Simulation summary

* ScBiS3 (Pnma): r2SCAN+rVV10 calculated minimum direct band gap 1.79 eV
* RhYSe2S (Pnma): HSE06+D3 E_f -1.52 eV atom⁻¹
* IrInS (Pmn21): r2SCAN G 61.4 GPa, Young's modulus E 157 GPa, Poisson ratio 0.28, density 10.2 g/cm^3, bulk modulus B 115 GPa, universal anisotropy factor A_U 0.36
* Sn4Hg2S3Te3 (Pm): PBEsol E_f -0.27 eV atom⁻¹